Computed values

Within r²SCAN, monoclinic intermetallic La8Mg2Zn (C2/m, No. 12) is found to have a magnitude of the Zn quadrupole coupling constant of 2.60 MHz and a maximum zinc nuclear quadrupole resonance (NQR) frequency of 0.749 MHz.